DFT results

Q: What does r²SCAN give for La4Ru2Ag5 (P2/m)?
A: The ε′(633 nm) is -1.8 and the dielectric loss factor ε″ at 633 nm wavelength is 20.

Q: What does r²SCAN give for BaMg3Zn (P21/m)?
A: The ε′(633 nm) is -13 and the dielectric loss factor ε″ at 633 nm wavelength is 17.

Q: What does r²SCAN give for Rh3Si5Tb2 (#15)?
A: The ε′(633 nm) is 4.4 and the dielectric loss factor ε″ at 633 nm wavelength is 16.

Task: estimate the r²SCAN result for Au3Bi (#194).
Answer: ε′(633 nm) -12 and dielectric loss factor ε″ at 633 nm wavelength 24

Q: What does r²SCAN give for AuLaNiSn2 (#129)?
A: The ε′(633 nm) is 0.13 and the dielectric loss factor ε″ at 633 nm wavelength is 16.

Task: estimate the r²SCAN result for MnTa2V (#123).
Answer: ε′(633 nm) 5.0 and dielectric loss factor ε″ at 633 nm wavelength 22

Task: estimate the r²SCAN result for HfMoTi2 (#123).
Answer: ε′(633 nm) -2.0 and dielectric loss factor ε″ at 633 nm wavelength 23

Q: What does r²SCAN give for NaP2Pd4 (#65)?
A: The ε′(633 nm) is -5.7 and the dielectric loss factor ε″ at 633 nm wavelength is 16.